Computed values

Compound & Symmetry & Method & Remark & Result \\
\hline
barium copper ruthenium oxide Ba$_3$Cu$_2$RuO$_9$ & No. 12 & r2SCAN+U & - & unit-cell volume (Z = 2) 392.4 Å³ \\
ZnMg$_3$SeTe$_2$S & No. 6 & DFT (PBEsol) & - & cell volume V 218.2 Å³; number of formula units Z 1; volume per atom 27.28 Å³ \\
gadolinium zirconium oxide Gd$_3$ZrO & No. 115 & DFT (r2SCAN) & doubtful: the cells may be in different spin or electronic states, so their differences needn't come from the stated change & cell volume 118.2 Å³; number of atoms in the cell 5 \\
calcium indium aluminum germanide CaInAlGe$_2$ & No. 156 & DFT (PBEsol) & - & cell volume V 114.2 Å³; number of formula units Z 1; volume per atom 22.84 Å³ \\